Calculated properties

PBEsol on HSE06 bands+SOC run on trigonal MgBaPH (P3m1, no. 156) finished: 300 K electron mobility averaged over x, y and z = 64.73 cm²/(V s), electron mobility in the ab plane at room temperature = 74.56 cm²/(V s), 300 K electron mobility along the crystallographic c-axis = 45.08 cm²/(V s), isotropically averaged hole mobility (T = 300 K) = 45.75 cm²/(V s), μ_h (⊥ c, 300 K) = 54.93 cm²/(V s), c-axis hole mobility at room temperature = 27.38 cm²/(V s)